First-principles data

We ran TASK on NaSb (space group P2$_1$/c) (based on the r²SCAN-rVV10 crystal structure) and found that its calculated E$_g$ (direct) is 1.36 eV. In experiments on NaSb (P21/c), the band gap is 0.82 eV.
We ran MS-B86bl on lead-site lithium in PbO$_2$ (space group Pnma) (substituted fraction x = 1/8) and found that its density of states within about 0.4 eV of the Fermi energy is 0.872 states/eV per atom.